Crystal & Symmetry & Case & Functional & Remark & Result \\
\hline
CsKGa$_{2}$H$_{8}$ & R-3, rhombohedral & - & r²SCAN & - & calculated electronic band gap 5.29 eV \\
Ca2Nb2O7 & C2/m & - & GGA-PBEsol & - & calculated smallest direct gap 4.155 eV \\
amorphous 67TiO$_{2}$–21SiO$_{2}$–12HfO$_{2}$ (mol%) & - & - & r2SCAN+rVV10 & a learned potential made the glass; this method failed its lab check; its conductivities tend to be low & Allen–Feldman κ at 600 K 1.18 W m⁻¹ K⁻¹ \\
Sr2Ir2InSi & P4mm & - & r²SCAN & - & reflectivity at 450 nm 39 %; reflectivity at 550 nm 49 %; reflectivity at 633 nm 48 %; reflectivity at 650 nm 49 % \\
zinc-blende GaP & F-43m, cubic & nitrogen-cadmium pair ($\mathrm{N_{P}}$–$\mathrm{Cd_{Ga}}$) & HSE & shallow levels aren't counted & stable charge state for all Fermi levels in the gap -1 e \\
Ti$_{2}$NbRu & P4/mmm, tetragonal & - & r²SCAN & - & 400–700 nm absorption cross section per volume of a sphere in water in the small-particle limit 9.6 μm²/μm³; 700–1350 nm absorption cross section per volume of a sphere in water in the small-particle limit 4.3 μm²/μm³ \\
SrGaAlTe4 & P4/nbm & - & HSE06 + SOC & - & intrinsic Seebeck coefficient at 900 K -395 μV K⁻¹ \\
Sr$_{3}$Ga$_{3}$SbSi$_{2}$O$_{14}$ & P321, trigonal & electrons & r2SCAN + SOC & - & peak thermoelectric power factor per relaxation time at 300 K 2.7 ×10¹⁰ W/(m K² s); peak thermoelectric power factor per relaxation time at 600 K 7.4 ×10¹⁰ W/(m K² s); peak thermoelectric power factor per relaxation time at 900 K 13 ×10¹⁰ W/(m K² s) \\
ZrRh$_{2}$Cu & P4/mmm, tetragonal & - & r²SCAN & - & room-temperature resistivity 19.5 μΩ·cm \\
Ba2Pd2As & C2/m & - & r2SCAN+rVV10 & - & mean interband ε″ (800–2500 nm) 15 \\
Ti$_{2}$Sn & I4/mmm, tetragonal & (001) surface plane, film thickness 13.5 Å & MACE-MPA-0 (machine-learned potential) & - & E$_{surf}$ 2.26 J/m2 \\
Hf$_{4}$MoIr$_{3}$ & I4/mmm, tetragonal & - & r²SCAN & - & mass density 16.53 g/cm^3; ⟨d$_{NN}$⟩ 2.823 Å; cell length a 4.656 Å; lattice parameter c 12.85 Å; average Hf-site bond length (8 nearest neighbors) 2.828 Å \\
Ca$_{2}$ScTaO$_{6}$ & I4/m, tetragonal & - & BEEF-vdW & - & wavenumber of the lowest-lying optical phonon at the Brillouin zone centre (negative if imaginary) -146.3 cm-1 \\
BiP$_{3}$O$_{9}$ & C222$_{1}$, orthorhombic & - & r²SCAN & - & ΔE$_{f}$ -2.16 eV atom⁻¹ \\
LiH$_{2}$SI & Pmma, orthorhombic & - & r2SCAN+rVV10 & - & mean Li Bader volume 4.0 Å3; mean H Bader volume 6.4 Å3; mean S Bader volume 29.9 Å3; mean I Bader volume 50.8 Å3 \\
CaFeNiP$_{2}$ & I-4m2, tetragonal & - & r²SCAN & - & ΔE$_{f}$ -0.84 eV atom⁻¹ \\